When Cu3CeRb2F12 (R-3m) is calculated with r²SCAN+U, the Rb 4p orbital occupancy per atom is 6.0, the barycentre of the filled part of the Rb 4p band referenced to the valence band edge Ev is -8.33 eV, the Ce 5d orbital occupancy per atom is 1.1, the barycentre of the filled part of the Ce 5d band referenced to the valence band edge Ev is -3.52 eV, the Ce 4f orbital occupancy per atom is 0.8 and the barycentre of the filled part of the Ce 4f band referenced to the valence band edge Ev is -2.29 eV.
We ran r2SCAN meta-GGA on GdPS (Pnma) and found that its Gd 5d orbital occupancy per atom is 1.9, its Gd 4f orbital occupancy per atom is 7.1, its barycentre of the filled part of the Gd 4f band referenced to the valence band edge Ev is -4.79 eV, its P 3p orbital occupancy per atom is 3.5, its S 3p orbital occupancy per atom is 4.6 and its barycentre of the filled part of the S 3p band referenced to the valence band edge Ev is -2.76 eV.
We ran r2SCAN meta-GGA on MoWV (Cm) and found that its V 3d orbital occupancy per atom is 3.9, its DOS-weighted average of E − EF over occupied V 3d states is -1.71 eV, its W 5d orbital occupancy per atom is 5.0, its DOS-weighted average of E − EF over occupied W 5d states is -2.55 eV, its Mo 4d orbital occupancy per atom is 5.3 and its DOS-weighted average of E − EF over occupied Mo 4d states is -2.54 eV.
When ScNiCeSe3 (Cmcm) is calculated with r2SCAN meta-GGA, the Se 4p orbital occupancy per atom is 4.6 and the DOS-weighted average of E − EF over occupied Se 4p states is -4.38 eV.
When AgAu8Ga2 (C2/m) is calculated with r2SCAN meta-GGA, the Ga 4p orbital occupancy per atom is 2.4 and the DOS-weighted average of E − EF over occupied Ga 4p states is -4.43 eV.
We ran r2SCAN meta-GGA on Sn4Co4YGe2 (I-42m) and found that its Sn 5p orbital occupancy per atom is 2.6, its DOS-weighted average of E − EF over occupied Sn 5p states is -3.90 eV, its Ge 4s orbital occupancy per atom is 1.5, its DOS-weighted average of E − EF over occupied Ge 4s states is -9.25 eV, its Ge 4p orbital occupancy per atom is 2.8 and its DOS-weighted average of E − EF over occupied Ge 4p states is -3.97 eV.
We ran r2SCAN meta-GGA on NiNbP8 (P-31c) and found that its Nb 4d orbital occupancy per atom is 4.4, its DOS-weighted average of E − EF over occupied Nb 4d states is -2.73 eV, its Ni 3d orbital occupancy per atom is 8.7, its DOS-weighted average of E − EF over occupied Ni 3d states is -3.17 eV, its P 3p orbital occupancy per atom is 3.4 and its DOS-weighted average of E − EF over occupied P 3p states is -4.78 eV.
When KH2PO2 (C2/c) is calculated with r2SCAN meta-GGA, the K 3p orbital occupancy per atom is 6.0, the barycentre of the filled part of the K 3p band referenced to the valence band edge Ev is -10.91 eV, the H 1s orbital occupancy per atom is 1.1, the barycentre of the filled part of the H 1s band referenced to the valence band edge Ev is -3.84 eV, the P 3p orbital occupancy per atom is 1.9 and the barycentre of the filled part of the P 3p band referenced to the valence band edge Ev is -4.75 eV.
We ran r²SCAN+rVV10 on VTiNaTe4 (P1) and found that its Te 5p orbital occupancy per atom is 4.5 and its DOS-weighted average of E − EF over occupied Te 5p states is -2.75 eV.
We ran r2SCAN meta-GGA on Pt4PdCoFe2 (P4mm) and found that its Pt 5d orbital occupancy per atom is 9.0 and its DOS-weighted average of E − EF over occupied Pt 5d states is -3.61 eV.
When Ga2PdLa (Cmmm) is calculated with r2SCAN meta-GGA, the La 5d orbital occupancy per atom is 2.0, the DOS-weighted average of E − EF over occupied La 5d states is -2.14 eV, the La 4f orbital occupancy per atom is 0.1, the DOS-weighted average of E − EF over occupied La 4f states is -1.56 eV, the Pd 4d orbital occupancy per atom is 9.2 and the DOS-weighted average of E − EF over occupied Pd 4d states is -3.57 eV.
When Ru2NiLa4 (Fdd2) is calculated with r2SCAN meta-GGA, the Ru 4d orbital occupancy per atom is 7.4 and the DOS-weighted average of E − EF over occupied Ru 4d states is -1.81 eV.